First-principles data

At the r2SCAN+rVV10 level, orthorhombic K3TaSe2S2 in Fmm2, #42 shows an energy above the convex hull of 8 meV per atom, a crystal binding energy relative to isolated atoms of 4.22 eV/atom, a D_calc of 3.59 g/cm3 and a SOC-corrected formation energy of -1.386 eV/atom.
At the r2SCAN+rVV10 level, triclinic CsYSn2Cl8 (cesium yttrium tin chloride) in P-1, #2 shows an energy above the convex hull of 68 meV per atom, a crystal binding energy relative to isolated atoms of 3.75 eV/atom, a D_calc of 3.31 g/cm3 and a SOC-corrected formation energy of -1.869 eV/atom.